First-principles data

When Zr3WS8 (P312) is calculated with r²SCAN+rVV10, the cell volume is 1057 Å³ and the number of formula units Z is 4.

We ran PET-OMat-S (machine-learned potential) on ZnS (No. 136) and found that its cell volume V (Z = 4) is 170.0 Å³.

When Zr2LaNaO6 (No. 123) is calculated with DFT (r2SCAN), the unit cell volume (Z = 1) is 139.3 Å³.

When CrFeSi2 (No. 4) is calculated with SevenNet-l3i5 (machine-learned potential), the cell volume (Z = 2) is 92.85 Å³.

When Cu2YbSr2O4Cl2 (No. 139) is calculated with DFT (r2SCAN), the unit cell volume (22 atoms) is 339.2 Å³.

We ran r²SCAN+rVV10 on CdTe (No. 62) and found that its cell volume (24 atoms) is 853.4 Å³.

When CaSeF6 (C2/m) is calculated with PET-MAD-S 1.6 (machine-learned potential), the unit-cell volume (Z = 2) is 265.4 Å³.

We ran HSEsol on NbTi2Ge2Si4 (No. 21) and found that its unit-cell volume (Z = 2) is 258.0 Å³.

When WTa8 (No. 139) is calculated with PET-OMAD-S (machine-learned potential), the unit cell volume is 313.6 Å³ and the number of atoms in the cell is 18.

We ran DFT-PBEsol on YB12 (No. 225) and found that its volume of the unit cell is 414.8 Å³ and its number of formula units Z is 4.

When Cs2Ba(O2)2 (I-42d) is calculated with DFT (r2SCAN), the unit cell volume is 664.4 Å³ and the number of atoms in the cell is 28.

When CoPd7S2 (P1) is calculated with DFT (r2SCAN), the conventional cell volume is 146.4 Å³ and the number of formula units Z is 1.

When InAl2As3 (Imm2) is calculated with GFN1-xTB (tight binding), the cell volume is 273.8 Å³ and the number of atoms in the cell is 12.

We ran DFT (r2SCAN) on Ni3Sb2Se2 (No. 12) and found that its volume of the unit cell (14 atoms) is 250.5 Å³.

When KCN (No. 44) is calculated with DFT (r2SCAN), the cell volume V is 135.8 Å³ and the number of atoms in the cell is 6.

When NiAsTe (P21/c) is calculated with DFT (r2SCAN), the cell volume V (Z = 4) is 233.5 Å³ and the volume per atom is 19.46 Å³.

We ran r²SCAN+U on rhombohedral V2S3O12 and found that its volume of the conventional unit cell (hexagonal axes, Z = 6) is 1321 Å³ and its volume per atom is 12.95 Å³.

When GaNi4Ti (No. 65) is calculated with DFT (LDA), the cell volume (Z = 2) is 143.2 Å³.

We ran DFT (r2SCAN) on Si5C2Sn3 (No. 8) and found that its cell volume V is 375.8 Å³ and its number of formula units Z is 2.

We ran r²SCAN+rVV10 on Y2Te3 (No. 70) and found that its cell volume V is 2769 Å³ and its number of formula units Z is 16.

When ordered CdS0.2Se0.8 (No. 119) is calculated with PET-MAD-S 1.6 (machine-learned potential), the unit-cell volume is 562.1 Å³, the number of atoms in the cell is 20 and the volume per atom is 28.10 Å³.

When NdTeF (No. 129) is calculated with SevenNet-l3i5 (machine-learned potential), the cell volume V is 136.3 Å³ and the number of atoms in the cell is 6.

We ran WC on AlInCaCl4F2 (No. 5) and found that its volume of the conventional unit cell (Z = 2) is 435.6 Å³.

When Al3PdMg3Ge2 (No. 189) is calculated with DFT-PBEsol, the conventional cell volume (Z = 1) is 157.3 Å³ and the volume per atom is 17.48 Å³.

We ran r²SCAN+rVV10 on PbGeTe2 (No. 166) and found that its volume of the unit cell (hexagonal axes) is 361.1 Å³ and its number of atoms in the cell is 12.

When Hg2Na (No. 191) is calculated with PET-OMAD-S (machine-learned potential), the volume of the unit cell (3 atoms) is 69.76 Å³.

When RuTi2O7 (No. 14) is calculated with r²SCAN+rVV10, the cell volume V is 426.0 Å³, the number of atoms in the cell is 40 and the volume per atom is 10.65 Å³.

We ran DFT (r2SCAN) on WB2 (No. 62) and found that its volume of the unit cell (Z = 4) is 111.8 Å³.

When Ba3Y4O9 (R32) is calculated with DFT (r2SCAN), the volume of the unit cell (hexagonal axes, Z = 3) is 818.9 Å³ and the volume per atom is 17.06 Å³.

We ran DFT (r2SCAN) on Hg2SrSi2 (No. 139) and found that its unit-cell volume is 228.5 Å³ and its number of atoms in the cell is 10.

When Al2InScO6 (No. 146) is calculated with DFT (LDA), the volume of the conventional unit cell (hexagonal axes, Z = 3) is 301.7 Å³.

When Au2Ca (No. 191) is calculated with OFR2, the cell volume (Z = 1) is 65.60 Å³ and the volume per atom is 21.87 Å³.